Ca₆Si₂O [#225] by r²SCAN + SOC (remark: The undoped crystal's own electrons and holes change the coefficient by 10 μV/K or more up to 10¹⁹ per cm³ at 600 K and up to 10²⁰ at 900 K, and the second set's often at heavier doping and lower temperature too. Those values, of which some even have their sign reversed, hang on the gap, and on giving electrons and holes the same relaxation time. r2SCAN usually makes a gap too narrow. HSE06 gives these bands a gap of 0.73 eV) -> undoped Seebeck coefficient α at 300 K (scattering rate ∝ DOS) -716 μV K⁻¹, undoped Seebeck coefficient α at 600 K (scattering rate ∝ DOS) -334 μV K⁻¹, undoped Seebeck coefficient α at 900 K (scattering rate ∝ DOS) -215 μV K⁻¹